| Compound | Symmetry | Functional | Result |
|---|---|---|---|
| Ti4PdIn | P4/mmm | r²SCAN | ε″ (interband, 3 eV) 15; ε″ (interband, 5 eV) 8.1 |
| calcium gold germanide (Ca5Au4Ge) | P4/mmm | r²SCAN | ε″ (interband, 3 eV) 5.8; ε″ (interband, 5 eV) 4.9 |
| Hf2TiPd intermetallic | P4/mmm | r²SCAN | ε″ (interband, 3 eV) 9.9; ε″ (interband, 5 eV) 10 |
| MgTaNi4 intermetallic | F-43m | r²SCAN | ε″ (interband, 0.5 eV) 156; ε″ (interband, 0.75 eV) 53; ε″ (interband, 1 eV) 54; ε″ (interband, 1.25 eV) 45; ε″ (interband, 1.5 eV) 33; ε″ (interband, 2 eV) 21 |
| calcium indium nitride (Ca7In3N2) | Cmmm | r²SCAN | ε″ (interband, 0.5 eV) 5.1; ε″ (interband, 0.75 eV) 5.7; ε″ (interband, 1 eV) 6.8; ε″ (interband, 1.25 eV) 5.5; ε″ (interband, 1.5 eV) 9.1; ε″ (interband, 2 eV) 9.8 |
| Lu3Ru2Hg intermetallic | P4/mmm | r²SCAN | ε″ (interband, 0.5 eV) 29; ε″ (interband, 0.75 eV) 19; ε″ (interband, 1 eV) 19; ε″ (interband, 1.25 eV) 16; ε″ (interband, 1.5 eV) 13; ε″ (interband, 2 eV) 12 |
| Nb6PdSn intermetallic | Cmmm | r²SCAN | ε″ (interband, 0.5 eV) 91; ε″ (interband, 0.75 eV) 61; ε″ (interband, 1 eV) 49; ε″ (interband, 1.25 eV) 44; ε″ (interband, 1.5 eV) 37; ε″ (interband, 2 eV) 32 |
| ytterbium cadmium antimonide (YbCd2Sb2) | P-3m1 | r²SCAN+rVV10 | ε″ (interband, 3 eV) 24; ε″ (interband, 5 eV) 8.7 |